First-principles data

r2SCAN+rVV10 run on Fm-3m MgO(100) on P63/mmc Co(0001) (remark: an idealized interface; this method failed its lab check) finished: inverse interface capacitance with frozen ions = -1.3 m²/F, added equivalent oxide thickness with frozen ions = -0.4 Å